Q: What does r2SCAN meta-GGA give for ScVRh4Ga2 in P4/mmm?
A: The ω_p is 2.96 eV, the v_F,rms is 3.08 ×10⁵ m/s, the product of resistivity and mean free path is 21.6 ×10⁻¹⁶ Ω m², the lowest free-carrier plasma energy is 2.86 eV, the Drude plasma energy (maximum over directions) is 3.15 eV and the ρλ along the most favorable axis is 21.6 ×10⁻¹⁶ Ω m².

Q: What does r2SCAN meta-GGA give for La₂ScAgO in P4/mmm, tetragonal?
A: The ω_p is 3.55 eV, the v_F,rms is 3.56 ×10⁵ m/s, the product of resistivity and mean free path is 15.3 ×10⁻¹⁶ Ω m², the lowest free-carrier plasma energy is 3.00 eV, the Drude plasma energy (maximum over directions) is 3.79 eV and the ρλ along the most favorable axis is 13.2 ×10⁻¹⁶ Ω m².

Q: What does r2SCAN+rVV10 give for Tl₂UZr₂Se₆ in C2/m, monoclinic?
A: The ω_p is 1.84 eV, the v_F,rms is 3.09 ×10⁵ m/s, the product of resistivity and mean free path is 48.1 ×10⁻¹⁶ Ω m², the lowest free-carrier plasma energy is 0.65 eV, the Drude plasma energy (maximum over directions) is 2.33 eV and the ρλ along the most favorable axis is 30.3 ×10⁻¹⁶ Ω m².

Q: What does r2SCAN meta-GGA give for Zr₄ZnGa in P4/mcc, tetragonal?
A: The ω_p is 3.17 eV, the v_F,rms is 2.83 ×10⁵ m/s, the product of resistivity and mean free path is 15.1 ×10⁻¹⁶ Ω m², the lowest free-carrier plasma energy is 2.59 eV, the Drude plasma energy (maximum over directions) is 4.10 eV and the ρλ along the most favorable axis is 9.76 ×10⁻¹⁶ Ω m².

Q: What does r2SCAN meta-GGA give for PdCu4 in P42/m?
A: The ω_p is 6.28 eV, the v_F,rms is 7.84 ×10⁵ m/s, the product of resistivity and mean free path is 10.2 ×10⁻¹⁶ Ω m², the lowest free-carrier plasma energy is 6.03 eV, the Drude plasma energy (maximum over directions) is 6.74 eV and the ρλ along the most favorable axis is 9.02 ×10⁻¹⁶ Ω m².

Q: What does r2SCAN meta-GGA give for ScTl in P4/mmm, tetragonal?
A: The ω_p is 4.48 eV, the v_F,rms is 5.48 ×10⁵ m/s, the product of resistivity and mean free path is 15.7 ×10⁻¹⁶ Ω m², the lowest free-carrier plasma energy is 3.90 eV, the Drude plasma energy (maximum over directions) is 4.75 eV and the ρλ along the most favorable axis is 13.8 ×10⁻¹⁶ Ω m².

Task: estimate the r2SCAN meta-GGA result for Y₄PS₂ in C2/m, monoclinic.
Answer: ω_p 2.35 eV, v_F,rms 3.39 ×10⁵ m/s, product of resistivity and mean free path 31.9 ×10⁻¹⁶ Ω m², lowest free-carrier plasma energy 2.10 eV, Drude plasma energy (maximum over directions) 2.64 eV and ρλ along the most favorable axis 24.8 ×10⁻¹⁶ Ω m²

Q: What does r2SCAN meta-GGA give for LaHfPd₆ in P4/mmm, tetragonal?
A: The ω_p is 3.66 eV, the v_F,rms is 6.80 ×10⁵ m/s, the product of resistivity and mean free path is 26.8 ×10⁻¹⁶ Ω m², the lowest free-carrier plasma energy is 3.41 eV, the Drude plasma energy (maximum over directions) is 3.77 eV and the ρλ along the most favorable axis is 24.3 ×10⁻¹⁶ Ω m².

Q: What does r2SCAN meta-GGA give for Co₄Ni₇Cu in P-3m1, trigonal?
A: The ω_p is 6.92 eV, the v_F,rms is 4.57 ×10⁵ m/s, the product of resistivity and mean free path is 5.91 ×10⁻¹⁶ Ω m², the lowest free-carrier plasma energy is 5.49 eV, the Drude plasma energy (maximum over directions) is 7.53 eV and the ρλ along the most favorable axis is 4.57 ×10⁻¹⁶ Ω m².

Q: What does r2SCAN meta-GGA give for Mg₄ZnGa₂ in R-3m, rhombohedral?
A: The ω_p is 5.95 eV, the v_F,rms is 8.59 ×10⁵ m/s, the product of resistivity and mean free path is 12.5 ×10⁻¹⁶ Ω m², the lowest free-carrier plasma energy is 5.91 eV, the Drude plasma energy (maximum over directions) is 5.97 eV and the ρλ along the most favorable axis is 12.3 ×10⁻¹⁶ Ω m².

Q: What does r2SCAN meta-GGA give for Sc₂Mg₂Ag₂AuIn in P-4m2, tetragonal?
A: The ω_p is 4.52 eV, the v_F,rms is 5.66 ×10⁵ m/s, the product of resistivity and mean free path is 14.8 ×10⁻¹⁶ Ω m², the lowest free-carrier plasma energy is 4.22 eV, the Drude plasma energy (maximum over directions) is 4.66 eV and the ρλ along the most favorable axis is 13.9 ×10⁻¹⁶ Ω m².

Task: estimate the r2SCAN meta-GGA result for Pr₂Mo₂C₃ in P2₁/c, monoclinic.
Answer: ω_p 1.94 eV, v_F,rms 2.55 ×10⁵ m/s, product of resistivity and mean free path 35.6 ×10⁻¹⁶ Ω m², lowest free-carrier plasma energy 1.75 eV, Drude plasma energy (maximum over directions) 2.22 eV and ρλ along the most favorable axis 28.1 ×10⁻¹⁶ Ω m²

Task: estimate the r2SCAN meta-GGA result for Ta₄CuGaC₂ in P-6m2, hexagonal.
Answer: ω_p 3.19 eV, v_F,rms 3.63 ×10⁵ m/s, product of resistivity and mean free path 19.7 ×10⁻¹⁶ Ω m², lowest free-carrier plasma energy 2.51 eV, Drude plasma energy (maximum over directions) 3.48 eV and ρλ along the most favorable axis 16.5 ×10⁻¹⁶ Ω m²

Q: What does r2SCAN meta-GGA give for Ca₃Pt₇Si₂ in R-3m, rhombohedral?
A: The ω_p is 4.63 eV, the v_F,rms is 6.88 ×10⁵ m/s, the product of resistivity and mean free path is 16.7 ×10⁻¹⁶ Ω m², the lowest free-carrier plasma energy is 3.51 eV, the Drude plasma energy (maximum over directions) is 6.29 eV and the ρλ along the most favorable axis is 9.63 ×10⁻¹⁶ Ω m².

Q: What does r2SCAN meta-GGA give for Pd2VTe4 in C2/m?
A: The ω_p is 3.12 eV, the v_F,rms is 4.00 ×10⁵ m/s, the product of resistivity and mean free path is 22.0 ×10⁻¹⁶ Ω m², the lowest free-carrier plasma energy is 2.40 eV, the Drude plasma energy (maximum over directions) is 3.75 eV and the ρλ along the most favorable axis is 16.2 ×10⁻¹⁶ Ω m².

Task: estimate the r2SCAN+rVV10 result for CaBi₂Cu₂O₄Te₂ in I4/mmm, tetragonal.
Answer: ω_p 2.83 eV, v_F,rms 4.50 ×10⁵ m/s, product of resistivity and mean free path 30.5 ×10⁻¹⁶ Ω m², lowest free-carrier plasma energy 1.15 eV, Drude plasma energy (maximum over directions) 3.37 eV and ρλ along the most favorable axis 22.4 ×10⁻¹⁶ Ω m²

Q: What does r2SCAN meta-GGA give for VRh4Ge2 in R-3m?
A: The ω_p is 2.10 eV, the v_F,rms is 3.24 ×10⁵ m/s, the product of resistivity and mean free path is 38.2 ×10⁻¹⁶ Ω m², the lowest free-carrier plasma energy is 2.00 eV, the Drude plasma energy (maximum over directions) is 2.15 eV and the ρλ along the most favorable axis is 36.4 ×10⁻¹⁶ Ω m².

Task: estimate the r2SCAN meta-GGA result for Pt₃AgB in Imm2, orthorhombic.
Answer: ω_p 5.76 eV, v_F,rms 7.85 ×10⁵ m/s, product of resistivity and mean free path 12.1 ×10⁻¹⁶ Ω m², lowest free-carrier plasma energy 4.54 eV, Drude plasma energy (maximum over directions) 7.46 eV and ρλ along the most favorable axis 6.84 ×10⁻¹⁶ Ω m²

Q: What does r2SCAN meta-GGA give for Sr2In3Al in P3m1?
A: The ω_p is 1.48 eV, the v_F,rms is 4.94 ×10⁵ m/s, the product of resistivity and mean free path is 117 ×10⁻¹⁶ Ω m², the lowest free-carrier plasma energy is 1.05 eV, the Drude plasma energy (maximum over directions) is 1.66 eV and the ρλ along the most favorable axis is 95.5 ×10⁻¹⁶ Ω m².

Task: estimate the r2SCAN meta-GGA result for Ag4Zn5Sn in Immm.
Answer: ω_p 7.10 eV, v_F,rms 11.0 ×10⁵ m/s, product of resistivity and mean free path 11.1 ×10⁻¹⁶ Ω m², lowest free-carrier plasma energy 7.04 eV, Drude plasma energy (maximum over directions) 7.16 eV and ρλ along the most favorable axis 10.8 ×10⁻¹⁶ Ω m²

Q: What does r2SCAN meta-GGA give for YFe in Pnma?
A: The ω_p is 1.68 eV, the v_F,rms is 1.78 ×10⁵ m/s, the product of resistivity and mean free path is 33.9 ×10⁻¹⁶ Ω m², the lowest free-carrier plasma energy is 1.02 eV, the Drude plasma energy (maximum over directions) is 2.40 eV and the ρλ along the most favorable axis is 17.6 ×10⁻¹⁶ Ω m².

Task: estimate the r2SCAN meta-GGA result for BaNi₂P₄ in Fddd, orthorhombic.
Answer: ω_p 2.64 eV, v_F,rms 3.61 ×10⁵ m/s, product of resistivity and mean free path 27.2 ×10⁻¹⁶ Ω m², lowest free-carrier plasma energy 2.30 eV, Drude plasma energy (maximum over directions) 2.99 eV and ρλ along the most favorable axis 20.6 ×10⁻¹⁶ Ω m²

Q: What does r2SCAN meta-GGA give for La₇Ag in Fm-3m, cubic?
A: The ω_p is 3.00 eV, the v_F,rms is 3.00 ×10⁵ m/s and the product of resistivity and mean free path is 18.0 ×10⁻¹⁶ Ω m².

Task: estimate the r2SCAN meta-GGA result for La3Cu2Ga in Cmmm.
Answer: ω_p 3.48 eV, v_F,rms 3.73 ×10⁵ m/s, product of resistivity and mean free path 17.9 ×10⁻¹⁶ Ω m², lowest free-carrier plasma energy 3.23 eV, Drude plasma energy (maximum over directions) 3.59 eV and ρλ along the most favorable axis 16.8 ×10⁻¹⁶ Ω m²

Task: estimate the r2SCAN meta-GGA result for La₆RuIn₂ in P-62m, hexagonal.
Answer: ω_p 2.05 eV, v_F,rms 2.07 ×10⁵ m/s, product of resistivity and mean free path 26.9 ×10⁻¹⁶ Ω m², lowest free-carrier plasma energy 1.78 eV, Drude plasma energy (maximum over directions) 2.52 eV and ρλ along the most favorable axis 17.5 ×10⁻¹⁶ Ω m²

Task: estimate the r2SCAN meta-GGA result for Y5AuSn3 in P63/mcm.
Answer: ω_p 2.22 eV, v_F,rms 2.71 ×10⁵ m/s, product of resistivity and mean free path 30.5 ×10⁻¹⁶ Ω m², lowest free-carrier plasma energy 1.67 eV, Drude plasma energy (maximum over directions) 3.04 eV and ρλ along the most favorable axis 17.2 ×10⁻¹⁶ Ω m²

Q: What does r2SCAN meta-GGA give for La2Pd2Cu3 in C2/m?
A: The ω_p is 3.89 eV, the v_F,rms is 5.15 ×10⁵ m/s, the product of resistivity and mean free path is 17.4 ×10⁻¹⁶ Ω m², the lowest free-carrier plasma energy is 2.54 eV, the Drude plasma energy (maximum over directions) is 4.61 eV and the ρλ along the most favorable axis is 12.7 ×10⁻¹⁶ Ω m².

Q: What does r2SCAN meta-GGA give for La8Rh3Ir in Cm?
A: The ω_p is 2.90 eV, the v_F,rms is 3.35 ×10⁵ m/s, the product of resistivity and mean free path is 21.2 ×10⁻¹⁶ Ω m², the lowest free-carrier plasma energy is 2.26 eV, the Drude plasma energy (maximum over directions) is 3.75 eV and the ρλ along the most favorable axis is 13.5 ×10⁻¹⁶ Ω m².

Task: estimate the r2SCAN meta-GGA result for BaMgCuGe₂ in I-4m2, tetragonal.
Answer: ω_p 4.02 eV, v_F,rms 6.98 ×10⁵ m/s, product of resistivity and mean free path 21.7 ×10⁻¹⁶ Ω m², lowest free-carrier plasma energy 3.62 eV, Drude plasma energy (maximum over directions) 4.20 eV and ρλ along the most favorable axis 20.6 ×10⁻¹⁶ Ω m²

Q: What does r2SCAN meta-GGA give for SrCo₂Ga₂ in Fddd, orthorhombic?
A: The ω_p is 0.93 eV, the v_F,rms is 1.64 ×10⁵ m/s, the product of resistivity and mean free path is 106 ×10⁻¹⁶ Ω m², the lowest free-carrier plasma energy is 0.71 eV, the Drude plasma energy (maximum over directions) is 1.19 eV and the ρλ along the most favorable axis is 66.1 ×10⁻¹⁶ Ω m².

Q: What does r2SCAN+rVV10 give for Ba2GaBiSb in Pmmn?
A: The ω_p is 3.16 eV, the v_F,rms is 5.76 ×10⁵ m/s, the product of resistivity and mean free path is 33.3 ×10⁻¹⁶ Ω m², the lowest free-carrier plasma energy is 0.99 eV, the Drude plasma energy (maximum over directions) is 4.92 eV and the ρλ along the most favorable axis is 16.1 ×10⁻¹⁶ Ω m².

Task: estimate the r2SCAN meta-GGA result for AuTa2S4 in Imm2.
Answer: ω_p 2.44 eV, v_F,rms 3.28 ×10⁵ m/s, product of resistivity and mean free path 27.8 ×10⁻¹⁶ Ω m², lowest free-carrier plasma energy 1.95 eV, Drude plasma energy (maximum over directions) 2.73 eV and ρλ along the most favorable axis 22.6 ×10⁻¹⁶ Ω m²